r2SCAN run on Rb2Mg(CO3)2 [No. 166] finished: formation energy = -2.0 eV per atom
PBEsol run on NbV3O10 [No. 1] finished: density = 2.548 g/cm³, mean distance to the nearest neighbour = 1.711 Å, lattice constant a = 5.367 Å, lattice constant b = 5.395 Å, lattice constant c = 9.137 Å, mean distance from V to its nearest neighbour = 1.612 Å